DFT results

DFT-r2SCAN run on CaCu₄P₃ in P4/mmm finished: theoretical electronic band gap = 0.0 eV
DFT-HSE06 run on AgZn₂AlSe₄ in I4̄2m finished: theoretical electronic band gap = 2.2 eV